At the DFT (r2SCAN) level, Ca6Pd5In (Immm) shows a width of the energy range where the principal components of Re ε differ in sign of 0.00 eV and a mean interband ε″ (800–2500 nm) of 37.
At the r²SCAN+rVV10 level, C₁₁H₁₁Br₂N₂Sb (P2₁/m, #11) shows a 5s-projected electron count per Sb site in the occupied bands of 1.8, a DOS-weighted average of E − E_VBM over occupied Sb 5s states of -6.97 eV, a 5p-projected electron count per Sb site in the occupied bands of 2.0, a DOS-weighted average of E − E_VBM over occupied Sb 5p states of -2.66 eV, a 4p-projected electron count per Br site in the occupied bands of 5.6 and a DOS-weighted average of E − E_VBM over occupied Br 4p states of -1.10 eV.
According to DFT (r2SCAN), TaMn₄Zn (F4̄3m, #216) has an asymptotic Curie temperature of -1170 K.
At the DFT (r2SCAN) level, Ta₆Mo₅Pt (Immm, #71) shows a width of the energy range where the principal components of Re ε differ in sign of 0.00 eV and a mean interband ε″ (800–2500 nm) of 51.
According to r²SCAN+rVV10, amorphous Ge₁₂In₁₆Te₇₂ (remark: a learned potential made the glass) has a gravimetric density of 5.636 g/cc, an E-modulus of 21.808 GPa, a mean number of nearest neighbours of 2.920, a mean bond length ⟨d⟩ of 2.804 Å and a formation energy E_f of -0.078 eV atom⁻¹.
At the strained cells' stresses (r²SCAN) level, CuAu-ordered CuInS2 (P-4m2) shows a longitudinal elastic constant cl (input to AMSET) of 110 GPa.
At the DFT (r2SCAN) level, InGa₃N₄ (P4̄3m, #215) shows a G of 92 GPa and an E-modulus of 235 GPa.
According to hybrid DFT (HSE06), TiAuZn₂ (Fm3̄m, #225) has a lowest optical phonon frequency at Γ (imaginary shown as negative) of 118.4 cm^-1.